At the r²SCAN+SOC level, holes in Ag1 Al1 Cd1 Te3 [Cm, #8] (remark: The undoped crystal's own electrons and holes change the coefficient by 10 μV/K or more up to 10¹⁸ per cm³ at 900 K, and the second set's often at heavier doping and lower temperature too. Those values hang on the gap, and on giving electrons and holes the same relaxation time. r2SCAN usually makes a gap too narrow. HSE06 gives these bands a gap of 1.22 eV) shows a 600 K Seebeck coefficient when doped to 1e+18 carriers per cubic centimeter of 586 μV/K, a 600 K Seebeck coefficient when doped to 1e+19 carriers per cubic centimeter of 390 μV/K, a 600 K Seebeck coefficient when doped to 1e+20 carriers per cubic centimeter of 200 μV/K and a 600 K Seebeck coefficient when doped to 1e+21 carriers per cubic centimeter of 48 μV/K.